Computed values

Calculations on VW (Cmme) with r2SCAN yield a volume of the conventional unit cell (Z = 4) of 117.4 Å³.
With r2SCAN, we obtain for Se₇Y₄ (P-42m) a unit cell volume (Z = 1) of 265.3 Å³.
Calculations on N₂SZr₂ (P-3m1) with PET-OMat-S+D3(BJ) (machine-learned potential) yield a unit cell volume of 71.48 Å³ and a number of atoms in the cell of 5.
With PBEsol, we obtain for HfZrMo4 (F-43m) a unit-cell volume of 424.2 Å³ and a number of formula units Z of 4.
Calculations on O₆Pd₂Sb (P4₂/mnm) with r2SCAN yield a volume of the unit cell (18 atoms) of 202.1 Å³ and a volume per atom of 11.23 Å³.
With r2SCAN+rVV10, we obtain for RuIF5 (P-1) a conventional cell volume of 238.0 Å³, a number of atoms in the cell of 14 and a volume per atom of 17.00 Å³.
Calculations on NiZnAs (P4/nmm) with r2SCAN yield a volume of the conventional unit cell (6 atoms) of 85.94 Å³ and a volume per atom of 14.32 Å³.
With PBEsol, we obtain for AsSc₄Se₃ (P-3m1) a unit cell volume (8 atoms) of 158.2 Å³.
Calculations on Nb6Zn7 (R-3m) with r2SCAN yield a cell volume V (hexagonal axes, 39 atoms) of 602.1 Å³.
With r2SCAN, we obtain for AuCa₂LiN₂ (P4₂/mnm) a cell volume of 193.7 Å³ and a number of atoms in the cell of 12.
Calculations on cementite (CFe₃) with PBEsol yield a unit cell volume of 144.0 Å³ and a number of formula units Z of 4.
With r2SCAN+D3(BJ), we obtain for Re₂S₅Ta₂Te₃ (P3m1) a unit cell volume of 248.1 Å³ and a number of atoms in the cell of 12.
Calculations on Be₃F₄O (Ima2) with r2SCAN yield a volume of the conventional unit cell of 297.3 Å³ and a number of formula units Z of 4.
Calculations on ordered HgSe₀.₅S₀.₅ (P-4m2) with PBE yield a unit cell volume (4 atoms) of 116.3 Å³ and a volume per atom of 29.08 Å³.
With EAM (force field), we obtain for NiPd5 (C2/m) a unit-cell volume (Z = 2) of 171.1 Å³ and a volume per atom of 14.25 Å³.
Calculations on HKS (P2₁/m) with r2SCAN yield a cell volume V (6 atoms) of 138.5 Å³.
Calculations on MgO₃V₂ (P6₃/mmc) with r2SCAN+U yield a volume of the conventional unit cell of 117.5 Å³ and a number of atoms in the cell of 12.
With PET-OMAD-S (machine-learned potential), we obtain for AgBaS₂ScSe (Cmcm) a cell volume of 553.1 Å³ and a number of formula units Z of 4.
Calculations on Ca3CuGa3Sn2 (P-62m) with r2SCAN yield a volume of the unit cell (9 atoms) of 203.9 Å³ and a volume per atom of 22.65 Å³.
Calculations on N₃Ta₂Zr (P-6) with PET-OMat-S (machine-learned potential) yield a conventional cell volume (Z = 1) of 72.56 Å³.
Calculations on As₂B₃InSb₂ (P-4m2) with MS0 yield a volume of the conventional unit cell (8 atoms) of 154.0 Å³.
Calculations on PdPtSn₄Sr₂ (Amm2) with r2SCAN yield a cell volume V of 405.4 Å³, a number of formula units Z of 2 and a volume per atom of 25.34 Å³.
With r2SCAN, we obtain for CoPt2Zn (P4/mmm) a volume of the unit cell (4 atoms) of 55.16 Å³ and a volume per atom of 13.79 Å³.
Calculations on As₂CaLa₂ (P4/mbm) with r2SCAN yield a volume of the unit cell of 279.5 Å³ and a number of atoms in the cell of 10.
Calculations on Cs2InAlTe4 (C2) with r2SCAN+rVV10 yield a cell volume (16 atoms) of 664.3 Å³ and a volume per atom of 41.52 Å³.
Calculations on Ca₂FeP₂Ru₃Si₂ (C2) with PET-OMat-S (machine-learned potential) yield a cell volume V of 323.1 Å³ and a number of atoms in the cell of 20.
With PBEsol, we obtain for PtRu2NiSi4 (Pm) a volume of the conventional unit cell (8 atoms) of 106.4 Å³.
With PBEsol, we obtain for ZnGeN2 (R3m) a volume of the conventional unit cell (hexagonal axes) of 138.3 Å³, a number of atoms in the cell of 12 and a volume per atom of 11.52 Å³.
Calculations on CoCu₂F₆ (Cc) with r2SCAN+U yield a unit cell volume of 424.1 Å³ and a number of formula units Z of 4.
Calculations on AuInScZn (F-43m) with PET-OMat-S (machine-learned potential) yield a unit cell volume (Z = 4) of 304.6 Å³ and a volume per atom of 19.04 Å³.
Calculations on BiIn3S6 (P21/m) with PET-OMAD-S (machine-learned potential) yield a volume of the conventional unit cell (20 atoms) of 458.5 Å³.
With r2SCAN+rVV10, we obtain for NiNb7S16 (P21/m) a volume of the conventional unit cell (48 atoms) of 932.2 Å³.